DFT results

| Crystal | Functional | Remark | Result |
|---|---|---|---|
| Fddd RuGa2(010) on Pnma Ca2Ge(100) | r2SCAN+rVV10 with HSE06 band edges | - | valence band offset Ev(RuGa₂) − Ev(Ca₂Ge) 0.600 eV; conduction band offset Ec(RuGa₂) − Ec(Ca₂Ge) 0.494 eV |
| cubic CdSe (110)/cubic HfO₂ (110) heterojunction | r2SCAN+rVV10 with HSE06 band edges | - | valence band offset Ev(CdSe) − Ev(HfO₂) 1.93 eV; conduction band offset Ec(CdSe) − Ec(HfO₂) -2.11 eV |
| cubic Mg₂Sn (111)/orthorhombic PbBi₂S₄ (001) heterojunction | r2SCAN+rVV10 with HSE06 band edges | - | valence band offset Ev(Mg₂Sn) − Ev(PbBi₂S₄) 1.87 eV; conduction band offset Ec(Mg₂Sn) − Ec(PbBi₂S₄) 0.624 eV |
| P63/mmc Sc2O2S(0001) on P-4m2 CdZnTe2(112) [zincblende (110)] | r2SCAN+rVV10 with HSE06 band edges | - | valence band offset Ev(Sc₂O₂S) − Ev(CdZnTe₂) -1.13 eV; conduction band offset Ec(Sc₂O₂S) − Ec(CdZnTe₂) 0.59 eV |
| rhombohedral Ba₃Nb₂O₈ (0001)/cubic ZrO₂ (111) heterojunction | r2SCAN+rVV10 with HSE06 band edges | - | valence band offset Ev(Ba₃Nb₂O₈) − Ev(ZrO₂) -0.89 eV; conduction band offset Ec(Ba₃Nb₂O₈) − Ec(ZrO₂) 0.30 eV |
| tetragonal CuInSe₂ (110)/tetragonal ZnSnAs₂ (110) heterojunction | r2SCAN+rVV10 | not checked against measurements | valence band offset Ev(CuInSe₂) − Ev(ZnSnAs₂) 0.01 eV; conduction band offset Ec(CuInSe₂) − Ec(ZnSnAs₂) -0.26 eV |
| P-4m2 InGaSb2(112) [zincblende (110)] on P42/nmc HfO2(100) | r2SCAN+rVV10 with HSE06 band edges | - | valence band offset Ev(InGaSb₂) − Ev(HfO₂) 4.04 eV; conduction band offset Ec(InGaSb₂) − Ec(HfO₂) -2.15 eV |
| cubic HoNiSb (100)/tetragonal BaTiO₃ (100) heterojunction | r2SCAN+rVV10 with HSE06 band edges | 4f levels left out | valence band offset Ev(HoNiSb) − Ev(BaTiO₃) 3.25 eV; conduction band offset Ec(HoNiSb) − Ec(BaTiO₃) 0.376 eV |
| cubic BN (110)/trigonal GeO₂ (10-11) heterojunction | r2SCAN+rVV10 with HSE06 band edges | - | valence band offset Ev(BN) − Ev(GeO₂) 1.54 eV; conduction band offset Ec(BN) − Ec(GeO₂) 1.90 eV |
| hexagonal InGaO₃ (0001)/orthorhombic LaInO₃ (110) heterojunction | r2SCAN+rVV10 with HSE06 band edges | - | valence band offset Ev(InGaO₃) − Ev(LaInO₃) -1.23 eV; conduction band offset Ec(InGaO₃) − Ec(LaInO₃) -2.28 eV |
| tetragonal BaWO₄ (001)/cubic Cu₃NbSe₄ (100) heterojunction | r2SCAN+rVV10 with HSE06 band edges | - | valence band offset Ev(BaWO₄) − Ev(Cu₃NbSe₄) -3.01 eV; conduction band offset Ec(BaWO₄) − Ec(Cu₃NbSe₄) 1.06 eV |
| P-4m2 Si3Ge(110) [diamond structure (100)] on Pnma Sb2Se3(100) | r2SCAN+rVV10 with HSE06 band edges | - | valence band offset Ev(Si₃Ge) − Ev(Sb₂Se₃) -0.17 eV; conduction band offset Ec(Si₃Ge) − Ec(Sb₂Se₃) -0.68 eV |
| F-43m ScNiBi(110) on Fd-3m C(110) | r2SCAN+rVV10 with HSE06 band edges | - | valence band offset Ev(ScNiBi) − Ev(C) 1.13 eV; conduction band offset Ec(ScNiBi) − Ec(C) -3.97 eV |
| trigonal Hf₂N₂S (01-11)/monoclinic Te₂O₅ (001) heterojunction | r2SCAN+rVV10 with HSE06 band edges | - | valence band offset Ev(Hf₂N₂S) − Ev(Te₂O₅) 2.99 eV; conduction band offset Ec(Hf₂N₂S) − Ec(Te₂O₅) 1.40 eV |
| orthorhombic P (010)/tetragonal MgTa₂O₆ (101) heterojunction | r2SCAN+rVV10 with HSE06 band edges | - | valence band offset Ev(P) − Ev(MgTa₂O₆) 2.76 eV; conduction band offset Ec(P) − Ec(MgTa₂O₆) -1.29 eV |
| trigonal BaMg₂Sb₂ (0001)/rhombohedral KDyS₂ (0001) heterojunction | r2SCAN+rVV10 with HSE06 band edges | 4f levels left out | valence band offset Ev(BaMg₂Sb₂) − Ev(KDyS₂) -0.572 eV; conduction band offset Ec(BaMg₂Sb₂) − Ec(KDyS₂) -2.57 eV |